Simulation summary

Crystal & Symmetry & Theory & Result \\
\hline
Sr2PdAg3In4 & P-4m2 & r²SCAN & number of electrons in occupied 5p states per In atom 2.5; occupied In 5p band center relative to the Fermi level -2.28 eV \\
BaSn(SO4)2 & P-3 & r²SCAN & number of electrons in occupied 3p states per S atom 1.2; centroid of the occupied S 3p PDOS (E_VBM = 0) -6.74 eV; number of electrons in occupied 2p states per O atom 4.9; centroid of the occupied O 2p PDOS (E_VBM = 0) -3.55 eV \\
La5TaN6 & C2/m & r²SCAN & number of electrons in occupied 5d states per La atom 1.5; occupied La 5d band center relative to the Fermi level -2.94 eV; number of electrons in occupied 4f states per La atom 0.2; occupied La 4f band center relative to the Fermi level -2.47 eV; number of electrons in occupied 5d states per Ta atom 2.7; occupied Ta 5d band center relative to the Fermi level -3.96 eV \\
RbAuI3 & C2/m & r2SCAN+rVV10 & number of electrons in occupied 4p states per Rb atom 6.0; centroid of the occupied Rb 4p PDOS (E_VBM = 0) -10.38 eV; number of electrons in occupied 5d states per Au atom 9.5; centroid of the occupied Au 5d PDOS (E_VBM = 0) -3.46 eV; number of electrons in occupied 5p states per I atom 5.4; centroid of the occupied I 5p PDOS (E_VBM = 0) -1.75 eV \\
BaLuF5 & C2/c & r²SCAN & number of electrons in occupied 2p states per F atom 5.7; centroid of the occupied F 2p PDOS (E_VBM = 0) -1.78 eV \\
C14H8Cl2CuO4 & P21/c & r2SCAN+rVV10 & number of electrons in occupied 2p states per O atom 4.7; centroid of the occupied O 2p PDOS (E_VBM = 0) -4.66 eV; number of electrons in occupied 3p states per Cl atom 5.1; centroid of the occupied Cl 3p PDOS (E_VBM = 0) -3.63 eV \\
SrCu2Ga2Al & Cmcm & r²SCAN & number of electrons in occupied 3d states per Cu atom 9.7; occupied Cu 3d band center relative to the Fermi level -3.70 eV; number of electrons in occupied 4s states per Ga atom 1.2; occupied Ga 4s band center relative to the Fermi level -6.76 eV; number of electrons in occupied 4p states per Ga atom 2.7; occupied Ga 4p band center relative to the Fermi level -3.02 eV \\
MgMn6GaGe5 & Cm & r²SCAN & number of electrons in occupied 3d states per Mn atom 5.8; occupied Mn 3d band center relative to the Fermi level -2.66 eV; number of electrons in occupied 4s states per Ga atom 1.3; occupied Ga 4s band center relative to the Fermi level -6.32 eV; number of electrons in occupied 4p states per Ga atom 2.5; occupied Ga 4p band center relative to the Fermi level -3.19 eV \\
PdTeO4 & Pbcn & r²SCAN & number of electrons in occupied 4d states per Pd atom 8.4; centroid of the occupied Pd 4d PDOS (E_VBM = 0) -2.49 eV; number of electrons in occupied 5s states per Te atom 0.8; centroid of the occupied Te 5s PDOS (E_VBM = 0) -11.12 eV; number of electrons in occupied 5p states per Te atom 1.3; centroid of the occupied Te 5p PDOS (E_VBM = 0) -7.21 eV \\
InS2BrO8 & C2/m & r²SCAN & number of electrons in occupied 5s states per In atom 0.5; centroid of the occupied In 5s PDOS (E_VBM = 0) -9.23 eV; number of electrons in occupied 5p states per In atom 0.8; centroid of the occupied In 5p PDOS (E_VBM = 0) -7.34 eV; number of electrons in occupied 3p states per S atom 1.2; centroid of the occupied S 3p PDOS (E_VBM = 0) -7.21 eV \\
Ba2Ag(PO4)2 & C2/m & r²SCAN & number of electrons in occupied 2p states per O atom 5.1; centroid of the occupied O 2p PDOS (E_VBM = 0) -3.14 eV \\
TiPdAg & I4mm & r²SCAN & number of electrons in occupied 3d states per Ti atom 2.8; occupied Ti 3d band center relative to the Fermi level -2.14 eV; number of electrons in occupied 4d states per Pd atom 9.3; occupied Pd 4d band center relative to the Fermi level -3.56 eV; number of electrons in occupied 4d states per Ag atom 9.7; occupied Ag 4d band center relative to the Fermi level -5.47 eV \\
ZnUO4 & Cmmm & r²SCAN & number of electrons in occupied 3d states per Zn atom 9.9; centroid of the occupied Zn 3d PDOS (E_VBM = 0) -4.55 eV; number of electrons in occupied 6d states per U atom 1.6; centroid of the occupied U 6d PDOS (E_VBM = 0) -3.52 eV; number of electrons in occupied 5f states per U atom 2.5; centroid of the occupied U 5f PDOS (E_VBM = 0) -1.89 eV \\
PdSBr3 & C2/c & r2SCAN+rVV10 & number of electrons in occupied 4d states per Pd atom 8.7; centroid of the occupied Pd 4d PDOS (E_VBM = 0) -3.75 eV; number of electrons in occupied 3p states per S atom 4.0; number of electrons in occupied 4p states per Br atom 5.2; centroid of the occupied Br 4p PDOS (E_VBM = 0) -2.47 eV \\
AgAuZn & P63/mmc & r²SCAN & number of electrons in occupied 4d states per Ag atom 9.9; occupied Ag 4d band center relative to the Fermi level -4.86 eV; number of electrons in occupied 5d states per Au atom 9.8; occupied Au 5d band center relative to the Fermi level -4.83 eV; number of electrons in occupied 3d states per Zn atom 10; occupied Zn 3d band center relative to the Fermi level -7.65 eV \\
Ba2Pt3AuIn4 & P-4m2 & r²SCAN & number of electrons in occupied 5p states per Ba atom 6.0; occupied Ba 5p band center relative to the Fermi level -13.66 eV; number of electrons in occupied 5d states per Pt atom 9.2; occupied Pt 5d band center relative to the Fermi level -2.90 eV; number of electrons in occupied 5d states per Au atom 9.7; occupied Au 5d band center relative to the Fermi level -4.86 eV \\